DFT results

Zn2Li2AsP (P-4m2)
functional: DFT-LDA
unit cell volume: 92.94 Å³
number of formula units Z: 1

MoNa3O3N (Pmn2_1)
functional: r²SCAN
volume of the unit cell (16 atoms): 250.9 Å³

scheelite WSrO4
functional: HSE
conventional cell volume (24 atoms): 355.4 Å³

Mg2SiGeO6 (Cm)
functional: MACE-MPA-0 (machine-learned potential)
unit cell volume: 199.1 Å³
number of atoms in the cell: 20
volume per atom: 9.953 Å³

Ru4LaP12 (Im-3)
functional: r²SCAN
unit-cell volume: 528.4 Å³
number of formula units Z: 2
volume per atom: 15.54 Å³

In5Rh6Mn (Cmmm)
functional: r²SCAN
conventional cell volume: 387.5 Å³
number of atoms in the cell: 24
volume per atom: 16.14 Å³

Cu12AlLi3 (Im-3m)
functional: r²SCAN
cell volume (Z = 2): 375.0 Å³

Na4AgF5 (Immm)
functional: r²SCAN
unit-cell volume (20 atoms): 255.6 Å³